formula & space group & case & theory & Sommerfeld coefficient γ [mJ/(mol K²)] \\
\hline
Al3Pt2Co3 & R-3m, rhombohedral & on the lattice of Co3Pt2Ni3 & PBEsol+DMFT & 142.40 \\
CuBa2N2 & I4/mmm, tetragonal & (100) facet, 8.0 Å film & PBEsol+DMFT & 12.830 \\